Simulation summary

Task: estimate the r²SCAN result for MgCdInAsSe₂ [R3m].
Answer: total magnetic moment 0.00 μB per formula unit

Task: estimate the r²SCAN result for CaTe2O5 [Pbcn].
Answer: total magnetic moment 0.00 μB per formula unit

Task: estimate the r²SCAN result for Sc₂TeS [P6₃/mmc].
Answer: total magnetic moment 0.00 μB per formula unit

Task: estimate the HSE result for Co₇Al [Fm3̄m].
Answer: total magnetic moment 11.37 μB per formula unit

Q: What does r²SCAN give for Ca₁₀As₂S₇ [P2₁/c]?
A: The total magnetic moment is 0.00 μB per formula unit.

Task: estimate the r2SCAN+rVV10 result for Li₂B₂S₅ [Cmcm].
Answer: total magnetic moment 0.00 μB per formula unit

Q: What does HSE give for Sr₂Ca(PO₄)₂ [R3̄m]?
A: The total magnetic moment is 0.00 μB per formula unit.

Q: What does r2SCAN+rVV10 give for NaReOCl₄ [P1]?
A: The total magnetic moment is 0.00 μB per formula unit.

Task: estimate the r2SCAN+U result for Sr₂MoO₄ [Pbca].
Answer: total magnetic moment 0.00 μB per formula unit

Q: What does r2SCAN+U give for CuNiTeO₆ [P4₂nm]?
A: The total magnetic moment is 1.00 μB per formula unit.

Q: What does r²SCAN give for YTiN [C2] (remark: the magnetic order is undecided)?
A: The total magnetic moment is 0.27 μB per formula unit.

Q: What does HSE06+D3(BJ) give for FeWCl₇ [P1] (remark: another spin order may be lower)?
A: The total magnetic moment is 3.00 μB per formula unit.

Task: estimate the r²SCAN result for Co₄AgNi [P6̄m2] (remark: another spin order may be lower).
Answer: total magnetic moment 7.90 μB per formula unit

Q: What does r2SCAN+rVV10 give for Rb₃Lu₂Br₉ [P3̄m1]?
A: The total magnetic moment is 0.00 μB per formula unit.

Q: What does PBE+U give for NiRh₂F₈ [P2₁/c] (remark: another spin order may be lower)?
A: The total magnetic moment is 2.81 μB per formula unit.

Q: What does r2SCAN+rVV10 give for InAlSnO₄ [P2₁/m]?
A: The total magnetic moment is 0.00 μB per formula unit.

Q: What does r2SCAN+rVV10 give for K₂ZrO₃ [Pnma]?
A: The total magnetic moment is 0.00 μB per formula unit.

Q: What does r2SCAN0 give for Mg₈WO₄(SO₄)₇ [Cm]?
A: The total magnetic moment is 0.00 μB per formula unit.

Q: What does r²SCAN give for MnBe [P6₃/mmc]?
A: The total magnetic moment is 0.97 μB per formula unit.

Task: estimate the PBE+D3(BJ) result for VPt₃Se₈ [P2/m] (remark: another spin order may be lower).
Answer: total magnetic moment 1.52 μB per formula unit

Q: What does r²SCAN give for Cr2Rh5Ge [Pbam]?
A: The total magnetic moment is 4.30 μB per formula unit.

Task: estimate the GGA-PBEsol result for VCr₂C₂ [Cmc2₁].
Answer: total magnetic moment 0.00 μB per formula unit

Q: What does r²SCAN give for Zr₃Fe₄Ge₄ [Immm]?
A: The total magnetic moment is 0.00 μB per formula unit.

Q: What does r²SCAN give for Ti₃Nb₂Ge₃ [I4/m]?
A: The total magnetic moment is 0.00 μB per formula unit.